First-principles data

| crystal | space group | theory | result |
|---|---|---|---|
| Mg(HF)$_{2}$(BF$_{4}$)$_{2}$ | P$\bar{1}$, no. 2 | r2SCAN+rVV10 | density 2.50 g/cm³; energy above competing phases 10 meV/atom; cohesive energy 4.73 eV/atom |
| OsInGa$_{2}$ | P2$_{1}$/c, no. 14 | r²SCAN | volume 19.4 Å³ per atom |